Ba2 In1 Se5 Y1 (Cmc2<sub>1</sub>), CB electrons / r²SCAN+SOC / thermopower S with 1e+18 carriers/cm³ at 600 K: -433 μV K⁻¹ / thermopower S with 1e+19 carriers/cm³ at 600 K: -244 μV K⁻¹ / thermopower S with 1e+20 carriers/cm³ at 600 K: -102 μV K⁻¹
O6 Ra3 Tl2 (I4/mmm) / HSE06 / computed band gap including spin-orbit coupling: 0.00 eV
Pt1 Rh1 Sr1 (Imma) / r2SCAN / interband ε<sub>2</sub> at 3 eV: 9.1 / interband ε<sub>2</sub> at 5 eV: 6.3
Co1 Fe1 Nb4 (I422) / r2SCAN / maximum integrated spin magnetization within an atomic sphere: 1.96 Bohr magnetons